First-principles data

1. HfTaTc2 (space group Fm-3m): r2SCAN, for the best-conducting or the mean polarisation (remark: above a zero of ε1 at 1.50 eV that is too damped to count) ħω_p of the lowest plasmon (most conductive polarisation or polarisation average) 15.38 eV
2. tetragonal Sr2La3B24H4 (space group I4/mmm): r2SCAN, for the best-conducting or the mean polarisation ħω_p of the lowest plasmon (most conductive polarisation or polarisation average) 1.56 eV
3. cubic Ti3AlC4 (space group Pm-3m): r2SCAN, for the best-conducting or the mean polarisation (remark: above a zero of ε1 at 1.57 eV that is too damped to count) ħω_p of the lowest plasmon (most conductive polarisation or polarisation average) 7.73 eV
4. rhombohedral Fe8Ir (space group R-3): r2SCAN, for the best-conducting or the mean polarisation (remark: above a zero of ε1 at 2.79 eV that is too damped to count) ħω_p of the lowest plasmon (most conductive polarisation or polarisation average) 8.97 eV